Computed values

Compound & Symmetry & Functional & Result \\
\hline
monoclinic ZnSnPSb & Cc & rMS-RPBEl & conventional cell volume (Z = 4) 434.4 Å³ \\
trigonal Ge₂SbGaTe₅ & P3m1 & LDA & unit-cell volume (Z = 1) 237.1 Å³ \\